Calculated properties

At the r2SCAN level, half-Heusler ZrNiGe (F-43m) shows a shear modulus of 88.2 GPa, a modulus of elasticity of 221 GPa, a Poisson ratio (ν) of 0.25, a ρ of 7.36 g/cc, a modulus of hydrostatic compression of 150 GPa and a universal elastic anisotropy (AU) of 0.00.
At the r2SCAN+rVV10 level, the La-Pt-Sn compound La₃PtSn (Pnma) shows a shear modulus of 23 GPa and a modulus of elasticity of 61 GPa.
At the r2SCAN level, MnU₂N₃ (manganese uranium nitride) (Immm) shows a shear modulus of 103 GPa, a modulus of elasticity of 263 GPa, a Poisson ratio (ν) of 0.27, a ρ of 12.3 g/cc, a modulus of hydrostatic compression of 189 GPa and a universal elastic anisotropy (AU) of 0.56. Experiment gives it a density of 12.587 g/cm³ (from lattice constants).
According to r2SCAN+rVV10, MgCdSb4 (C2221) has a shear modulus of 20 GPa and a modulus of elasticity of 50 GPa.
According to r2SCAN, Y₃IrIn₃Ge₂ (yttrium iridium indium germanide) (P-62m) has a shear modulus of 59.8 GPa, a modulus of elasticity of 148 GPa, a Poisson ratio (ν) of 0.23, a ρ of 7.96 g/cc, a modulus of hydrostatic compression of 92.1 GPa and a universal elastic anisotropy (AU) of 0.16.
According to r2SCAN+rVV10, UB₂O₆ (C2/c) has a shear modulus of 36.4 GPa, a modulus of elasticity of 89.2 GPa, a Poisson ratio (ν) of 0.23, a ρ of 5.27 g/cc, a modulus of hydrostatic compression of 31.2 GPa and a universal elastic anisotropy (AU) of 16. Experimentally, UB2O6 (C2/c) has a density of 5.1 g/cm³ (calculated from X-ray cell, X-ray diffraction).
At the r2SCAN+rVV10 level, Ca₂Ba₂P₂S (I4/mmm) shows a shear modulus of 18.4 GPa, a modulus of elasticity of 48.5 GPa, a Poisson ratio (ν) of 0.32, a ρ of 3.45 g/cc, a modulus of hydrostatic compression of 44.1 GPa and a universal elastic anisotropy (AU) of 7.3.
At the r2SCAN+rVV10 level, C₈H₆Br₂O₄ (P2₁/c) shows a shear modulus of 7.0 GPa, a modulus of elasticity of 18.1 GPa, a Poisson ratio (ν) of 0.30, a ρ of 2.41 g/cc, a modulus of hydrostatic compression of 14.7 GPa and a universal elastic anisotropy (AU) of 4.8.